Calculated properties

| Compound | Symmetry | Functional | Result |
|---|---|---|---|
| monoclinic O2 Pb1 S2 Sr2 | C2/m, monoclinic | r²SCAN | volume of the unit cell (14 atoms) 293.8 Å³ |
| tetragonal Ag8 Al1 | I4/mmm, tetragonal | PET-MAD-S 1.6 (machine-learned potential) | cell volume 308.8 Å³; number of formula units Z 2; volume per atom 17.15 Å³ |
| monoclinic As1 In5 P4 | Cm, monoclinic | PET-OMAD-S (machine-learned potential) | unit cell volume 518.9 Å³; number of formula units Z 2; volume per atom 25.94 Å³ |
| columbite NiNb2O6 | - | GGA-PBEsol | cell volume V (Z = 4) 393.1 Å³ |
| cubic Sn1 Te2 | Fd-3m, cubic | MACE-MPA-0 (machine-learned potential) | cell volume (48 atoms) 1630 Å³ |
| monoclinic C7H6Cl4N2O2 | Cc, monoclinic | r²SCAN+rVV10 | conventional cell volume 1075 Å³; number of formula units Z 4 |
| hexagonal B1 K1 O4 Si1 | P-6, hexagonal | HSE | cell volume (Z = 2) 164.1 Å³ |
| monoclinic Cr1 Na1 O3 | C2/c, monoclinic | GGA-PBE | unit cell volume 560.4 Å³; number of atoms in the cell 40 |
| tetragonal La1 Mg1 Sc1 Zn1 | P4mm, tetragonal | r²SCAN | volume of the unit cell (4 atoms) 98.72 Å³; volume per atom 24.68 Å³ |
| monoclinic C1 Ga3 N2 P1 Si1 | Pm, monoclinic | r²SCAN | unit cell volume (Z = 1) 103.5 Å³; volume per atom 12.93 Å³ |
| triclinic Ga4 Se3 Te3 | P1, triclinic | r²SCAN+rVV10 | unit cell volume 281.3 Å³; number of atoms in the cell 10 |
| hexagonal Al1 C1 Ti1 W1 | P63mc, hexagonal | GGA-PBE | unit cell volume (Z = 2) 107.3 Å³; volume per atom 13.41 Å³ |